Compound, Space group, Theory, Result
TcCd₂Na₃O₆, C2/m, DFT (r2SCAN), electron effective mass along b 2.7 m0; a-axis electron effective mass 3.4 m0; electron effective mass perpendicular to the ab plane 42 m0
PdPO₅H, P1̄, DFT (r2SCAN), electron mass 7° off the [111] direction 1.1 m0; electron mass 16° off the [11̄0] direction 3.3 m0; electron mass 14° off the [111̄] direction 6.5 m0
Sc2Br3Cl, C2/m, r2SCAN+rVV10, electron effective mass along b 0.83 m0; me* (9° from c*) 33 m0
C₂₂H₂₈N₆O₈Zn, P1̄, r2SCAN+rVV10, a-axis electron effective mass 1.4 m0
MoMg₃N₄, Pmn2₁, DFT (r2SCAN), a-axis electron effective mass 2.4 m0; me*[001] 2.8 m0; electron effective mass along b 12 m0
TiPbTlBr₆, P1, r2SCAN+U+rVV10, me* at 12° from b 4.8 m0; electron mass 24° off the [111̄] direction 9.2 m0; electron mass 24° off the [101] direction 11 m0
Al₂Ca₂SiO₇, P2₁, DFT (r2SCAN), me*[001] 0.46 m0; electron effective mass along b 0.46 m0; electron effective mass perpendicular to the bc plane 0.53 m0
SnTl₃Rb₃O₈, R3̄m, DFT (r2SCAN), me* in the ab plane 0.30 m0; me*[001] 0.45 m0